DFT results

Crystal & Symmetry & Case & Functional & Remark & Result \\
\hline
HfO2 & Pca21 & Al on Hf's site next to Sr on Hf's site & hybrid DFT (HSE06) & the host may rearrange around Al_Hf–Sr_Hf(-1) & transition level above valence band (-1/-3) 1.87 eV; transition level below conduction band (-1/-3) 4.21 eV \\
Zn2BaO3 & Immm, No. 71 & missing oxygen atom (VO), Wyckoff position 4j (0.5, 0, 0.21) & hybrid DFT (HSE06) & further charges may be stable & transition level above valence band (+2/0) 2.39 eV; transition level below conduction band (+2/0) 0.76 eV \\
GaInZnO4 & R3m, No. 160 & aluminum substituting for zinc (AlZn) & hybrid DFT (HSE06) & further charges may be stable & transition level above valence band (+1/0) 3.00 eV; transition level below conduction band (+1/0) 0.03 eV \\
Ge4Se3S & P-1, No. 2 & interstitial hydrogen atom (H_i) & r²SCAN+rVV10 with HSE06 band edges & - & transition level above valence band (+1/-1) 0.75 eV; transition level below conduction band (+1/-1) 0.70 eV \\
hexagonal CrSi2 & - & arsenic substituting for silicon (AsSi) & r²SCAN with HSE06 band edges & - & transition level above valence band (+1/0) 1.03 eV; transition level below conduction band (+1/0) 0.35 eV \\
Zn2SeS & R3m, No. 160 & missing selenium atom (VSe) & DD-RSH-CAM & - & transition level above valence band (+2/0) 1.57 eV; transition level below conduction band (+2/0) 1.67 eV; transition level above valence band (0/-2) 3.02 eV; transition level below conduction band (0/-2) 0.21 eV \\
scheelite ZrGeO4 & - & missing zirconium atom (VZr) & hybrid DFT (HSE06) & further charges may be stable & transition level above valence band (+3/+2) 1.04 eV; transition level below conduction band (+3/+2) 4.74 eV; transition level above valence band (+2/+1) 1.21 eV; transition level below conduction band (+2/+1) 4.56 eV; transition level above valence band (+1/0) 1.35 eV; transition level below conduction band (+1/0) 4.43 eV \\
CdMg2Se3 & Cc, No. 9 & cadmium-on-selenium antisite defect (CdSe), site 4a: 0.37 0.09 0.12 & DD-RSH-CAM & - & transition level above valence band (+1/0) 2.56 eV; transition level below conduction band (+1/0) 1.11 eV \\